Simulation summary

compound & space group & functional & result \\
\hline
MgIn8 & I4/mmm & PBEsol & unit-cell volume 449.0 Å³; number of formula units Z 2 \\
Ni2RuGa3 & P-3m1 & PBEsol & unit-cell volume (6 atoms) 74.75 Å³ \\